| Compound | Space group | Method | Result |
|---|---|---|---|
| cubic LaLiCs$_2$F$_6$ | No. 225 | BLYP | volume of the conventional unit cell (40 atoms) 791.1 Å³; volume per atom 19.78 Å³ |
| monoclinic MgSrF$_4$ | No. 4 | r2SCAN+D4 | volume of the conventional unit cell 944.6 Å³; number of atoms in the cell 72; volume per atom 13.12 Å³ |
| cubic InSrPbSbO$_6$ | No. 216 | PBEsol | volume of the conventional unit cell 544.0 Å³; number of atoms in the cell 40 |
| triclinic C$_{12}$As$_4$N$_{12}$BrF$_{31}$ | No. 1 | HSE06+D3 | volume of the conventional unit cell (60 atoms) 838.2 Å³ |
| hexagonal-diamond Ge | No. 194 | PBEsol | volume of the conventional unit cell (4 atoms) 91.91 Å³ |
| monoclinic Au$_2$PtAg$_3$ | No. 5 | EAM (force field) | volume of the conventional unit cell 194.5 Å³; number of atoms in the cell 12 |
| CaCl2 | Pbca | r2SCAN+rVV10 | volume of the conventional unit cell (24 atoms) 588.5 Å³ |
| tetragonal Ta$_2$Ba$_3$O$_7$ | No. 139 | r2SCAN | volume of the conventional unit cell 361.2 Å³; number of formula units Z 2 |
| Cd3SSeTe | P63mc | PBEsol | volume of the conventional unit cell (Z = 2) 346.3 Å³ |
| orthorhombic SnGa$_{14}$In | No. 38 | r2SCAN | volume of the conventional unit cell (Z = 2) 652.5 Å³ |
| orthorhombic Ni$_3$Ca$_4$O$_{10}$ | No. 61 | r2SCAN | volume of the conventional unit cell (68 atoms) 758.2 Å³ |
| tetragonal Na$_2$K$_2$SSe | No. 99 | vdW-DF-cx | volume of the conventional unit cell 165.9 Å³; number of formula units Z 1 |
| HfTi2NbO8 | Cmmm | CHGNet 0.3.0 (machine-learned potential) | volume of the conventional unit cell (24 atoms) 279.0 Å³ |
| KLaHf2O6 | P4/mmm | SevenNet-0+D3(BJ) (machine-learned potential) | volume of the conventional unit cell 138.2 Å³; number of formula units Z 1 |
| monoclinic W$_3$Ti | No. 12 | PBEsol | volume of the conventional unit cell 249.5 Å³; number of atoms in the cell 16 |
| tetragonal AgPdIrLa$_2$ | No. 129 | r2SCAN | volume of the conventional unit cell 241.7 Å³; number of atoms in the cell 10 |
| Ta3Ir3Bi2 | P4/nmm | r2SCAN+rVV10 | volume of the conventional unit cell 328.3 Å³; number of formula units Z 2 |
| orthorhombic AgBa$_2$BS$_4$ | No. 38 | r2SCAN+rVV10 | volume of the conventional unit cell (16 atoms) 397.3 Å³ |
| ZrTaPtGe2 | Cm | HSE06 | volume of the conventional unit cell (20 atoms) 340.8 Å³ |
| orthorhombic Ga$_4$CuMnSc$_2$ | No. 38 | SevenNet-l3i5 (machine-learned potential) | volume of the conventional unit cell 261.7 Å³; number of formula units Z 2 |
| orthorhombic ZrTi$_2$O$_6$ | No. 71 | PBE | volume of the conventional unit cell 180.5 Å³; number of formula units Z 2 |
| K2CdSnO4 | C2 | r2SCAN | volume of the conventional unit cell 284.2 Å³; number of formula units Z 2 |
| monoclinic NiFeW$_4$B$_4$ | No. 12 | SevenNet-l3i5 (machine-learned potential) | volume of the conventional unit cell (Z = 2) 208.5 Å³; volume per atom 10.42 Å³ |
| SrMg7O8 | P3m1 | r2SCAN0+SOC | volume of the conventional unit cell (Z = 1) 202.2 Å³; volume per atom 12.64 Å³ |
| monoclinic ZnHg$_2$CdS$_4$ | No. 8 | PBEsol | volume of the conventional unit cell 381.6 Å³; number of formula units Z 2 |
| orthorhombic InAu$_2$Ba$_2$ | No. 71 | OFR2 | volume of the conventional unit cell (Z = 2) 296.5 Å³; volume per atom 29.65 Å³ |
| trigonal PtRh$_2$Fe$_6$ | No. 164 | r2SCAN | volume of the conventional unit cell 117.3 Å³; number of formula units Z 1 |
| orthorhombic LiO | No. 62 | SevenNet-l3i5 (machine-learned potential) | volume of the conventional unit cell 137.8 Å³; number of atoms in the cell 16 |
| monoclinic Hg$_2$Mg$_2$SeTe$_3$ | No. 6 | LAK | volume of the conventional unit cell (8 atoms) 274.7 Å³; volume per atom 34.34 Å³ |
| tetragonal AgTi | No. 123 | EAM (force field) | volume of the conventional unit cell (2 atoms) 35.43 Å³ |
| Cd3Zn2S4Te | Imm2 | optPBE-vdW | volume of the conventional unit cell (20 atoms) 508.3 Å³ |
| FeNiAl2 | P4/mmm | HSE06 | volume of the conventional unit cell 46.03 Å³; number of formula units Z 1; volume per atom 11.51 Å³ |